Q: What does vdW-DF-C09 give for thiourea (P21/c, no. 14) (8 GPa)?
A: The electron effective mass is 1.02 electron masses.

Task: estimate the r²SCAN+rVV10 result for cubic BaS (100) on a cubic SrS (100) substrate.
Answer: work of separation 0.334 J/m², shortest distance across 3.37 Å and interface dipole -0.0539 eV

Task: estimate the DFT-HSE06 result for the (0 1 0) face of orthorhombic chromium vanadate (Cmcm, no. 63) (terminated by half a layer of Cr over 2 O, from the bulk band edges).
Answer: surface ionization energy 9.0 eV

Task: estimate the r²SCAN+rVV10 shifted to the HSE06 gap result for C9H11N3O2S (Cc).
Answer: refractive index at 589 nm (at 35° from a) 1.92, refractive index at 589 nm (along b) 2.13 and refractive index at 589 nm (at 52° from c) 2.16

Q: What does DFT-r2SCAN give for Ti4CaN5 (I4/m, no. 87)?
A: The energy of the cheapest swap of two unlike atoms is -0.75 eV.

Q: What does r²SCAN+SOC give for In4AuAg (P-6m2, no. 187) (SL with (m, n) = (1, 1))?
A: The volume is 23 Å³ per atom.

Q: What does DFT-r2SCAN give for ZnNb8 (I4/mmm, no. 139)?
A: The volume is 18 Å³ per atom.

Task: estimate the r²SCAN+rVV10 with HSE06 band edges result for B1 LiF (100) on tetragonal LaCuOSe (100), fit 2.
Answer: valence offset (film less substrate) -5.21 eV and conduction offset (film less substrate) 4.01 eV